Simulation summary

DFT-r2SCAN predicts that NaCu<sub>3</sub>TiS<sub>4</sub> in P-43m has an energy above hull of 0.0 meV/atom, a cohesive energy of 4.19 eV/atom and a density of 3.66 g/cm³.
DFT-r2SCAN predicts that Ce<sub>2</sub>PuO<sub>6</sub> in P-3m1 has an energy above hull of 3 meV/atom, a density of 8.60 g/cm³ and a formation energy with spin-orbit coupling of -3.687 eV/atom.
r2SCAN+rVV10 predicts that C<sub>7</sub>H<sub>4</sub>N<sub>2</sub>O<sub>2</sub>Se in P2<sub>1</sub> has an energy above hull of 512 meV/atom, a cohesive energy of 5.00 eV/atom and a density of 2.03 g/cm³.
r2SCAN+U predicts that Li<sub>2</sub>Cr<sub>3</sub>NbO<sub>8</sub> in P6<sub>3</sub>mc has an energy above hull of 4 meV/atom and a density of 4.59 g/cm³.
DFT-r2SCAN gives PbGdF<sub>5</sub> in C2/c an energy above hull of 10 meV/atom, a cohesive energy of 5.21 eV/atom, a density of 7.57 g/cm³ and a formation energy with spin-orbit coupling of -3.549 eV/atom.
r2SCAN+rVV10 gives Sr<sub>2</sub>LaPaP<sub>4</sub> in P2/m an energy above hull of 17 meV/atom, a cohesive energy of 5.17 eV/atom, a density of 5.15 g/cm³ and a formation energy with spin-orbit coupling of -1.531 eV/atom.
DFT-r2SCAN gives HfZr<sub>2</sub>Ni<sub>4</sub>Bi<sub>2</sub>Sb<sub>2</sub> in I-42m an energy above hull of 14 meV/atom, a cohesive energy of 4.74 eV/atom, a density of 9.21 g/cm³ and a formation energy with spin-orbit coupling of -0.529 eV/atom.
DFT-r2SCAN gives CaAg<sub>2</sub>NpS<sub>4</sub> in I-4m2 an energy above hull of 23 meV/atom, a cohesive energy of 4.35 eV/atom, a density of 5.86 g/cm³ and a formation energy with spin-orbit coupling of -1.339 eV/atom.
DFT-r2SCAN predicts that Hf<sub>2</sub>Pd<sub>2</sub>GaBi in I-42d has an energy above hull of 11 meV/atom, a cohesive energy of 4.96 eV/atom, a density of 11.32 g/cm³ and a formation energy with spin-orbit coupling of -0.596 eV/atom.
DFT-r2SCAN predicts that LaZn<sub>3</sub>As<sub>3</sub> in R-3 has an energy above hull of 0.0 meV/atom, a cohesive energy of 3.14 eV/atom and a density of 5.85 g/cm³.
DFT-r2SCAN predicts that Zn<sub>2</sub>MoO<sub>4</sub>(SeO<sub>3</sub>) in P2<sub>1</sub> has an energy above hull of 0.0 meV/atom, a cohesive energy of 4.44 eV/atom and a density of 4.53 g/cm³. In the lab, Zn2MoO4(SeO3) (P21) shows a density of 4.545 g/cm³ (monoclinic, X-ray density).
r2SCAN+rVV10 predicts that Ba2Al in C2/m has an energy above hull of 41 meV/atom, a cohesive energy of 2.87 eV/atom and a density of 3.56 g/cm³.